## RbReO3 in Pm-3m
DFT (PBEsol) results
total magnetic moment: 0.00 μB per formula unit

## monoclinic manganese scandium chromium oxide MnSc2CrO7 in C2/m
DFT (r2SCAN) results
net magnetic moment: 5.00 μB/formula unit

## Y7Cu16Sc8GaTe32 in P1
HSEsol results
net magnetic moment: 0.00 μB/formula unit

## cubic manganese sulfide MnS in Pm-3m
DFT (r2SCAN) results
magnetic moment: 0.00 μB/formula unit